DFT results

InGa3Al2Sb6 (P3m1) by DFT (r2SCAN) → volume of the conventional unit cell 361.4 Å³, number of formula units Z 1
Sn$_{4}$Ge$_{3}$Si$_{5}$ (Cm, monoclinic) by PET-MAD-S 1.6 (machine-learned potential) → cell volume V 643.9 Å³, number of formula units Z 2, volume per atom 26.83 Å³
Rh$_{3}$O$_{4}$ (Fd$\bar{3}$m, cubic) by DFT (PBEsol) → volume of the conventional unit cell 637.1 Å³, number of atoms in the cell 56
Si$_{27}$As$_{4}$ (I$\bar{4}$3m, cubic) by DFT (r2SCAN) → unit-cell volume 1275 Å³, number of atoms in the cell 62
GaScBN$_{3}$ (P3m1, trigonal) by MACE-MPA-0 (machine-learned potential) → conventional cell volume 63.22 Å³, number of atoms in the cell 6
elemental bromine (I$\bar{4}$3m, cubic) by DFT (LDA) → cell volume (16 atoms) 701.9 Å³, volume per atom 43.87 Å³
Na$_{3}$Sr(BO$_{3}$)$_{2}$ (P$\bar{3}$m1, trigonal) by DFT (r2SCAN) → unit-cell volume 165.6 Å³, number of formula units Z 1
In$_{7}$N$_{2}$P$_{3}$As$_{2}$ (Cm, monoclinic) by MACE-MPA-0+D3(BJ) (machine-learned potential) → unit cell volume 645.9 Å³, number of formula units Z 2, volume per atom 23.07 Å³
Ag$_{3}$POTe$_{3}$ (Cm, monoclinic) by DFT (r2SCAN) → volume of the conventional unit cell (16 atoms) 434.6 Å³, volume per atom 27.16 Å³
vanadium oxymonochloride (C2/m, monoclinic) by r²SCAN+D3(BJ) → volume of the unit cell 192.7 Å³, number of formula units Z 4
CsTlO (P$\bar{1}$, triclinic) by DFT (PBEsol) → volume of the unit cell 164.7 Å³, number of atoms in the cell 6, volume per atom 27.45 Å³
gold by DFT (r2SCAN) → unit cell volume (4 atoms) 70.27 Å³, volume per atom 17.57 Å³